| crystal | space group | system | functional | remark | ΔH$_f$ [eV/atom] |
|---|---|---|---|---|---|
| AgRhP2S6 | P-31c | - | r2SCAN+rVV10 | - | -0.35 |
| Sr$_3$ZnSi$_2$O$_8$ | #15 | - | r2SCAN | - | -3.03 |
| Th$_2$SnPo | #166 | - | r2SCAN | - | -0.77 |
| Y$_2$Sc$_5$N$_7$ | #166 | - | LAK | doubtful: it includes the strain energy of another functional's geometry | -2.00 |
| SrAl$_2$S$_4$ | #97 | - | r2SCAN+rVV10 | - | -1.68 |
| NaBaPo3 | Cmcm | no spin | r2SCAN+rVV10 | - | -0.96 |
| Tl6PoO12 | R-3 | - | r2SCAN | - | -0.78 |
| BeScAlS4 | Pnma | - | r2SCANh | - | -1.59 |